DFT results

CoTi3N (space group #63) by DFT (r2SCAN) => free-carrier plasma frequency 2.46 eV, √⟨v_F²⟩ 2.63 ×10⁵ m/s, ρ·λ 22.7 ×10⁻¹⁶ Ω m², minimum plasma frequency 1.88 eV, highest plasma frequency ω_p in any direction 3.28 eV, product of resistivity and electron mean free path along the most favourable axis 13.4 ×10⁻¹⁶ Ω m²
Ga4CoIrSc2 (space group #38), (001)-plane biaxial strain: +2%, cell clamped out of plane by DFT (r2SCAN) => DOS near E_F (about ±0.2 eV) 0.628 states/eV per atom, energy difference ΔE with respect to the unstrained lattice 10.88 meV per atom, average in-plane stress (tensile positive) 5.527 GPa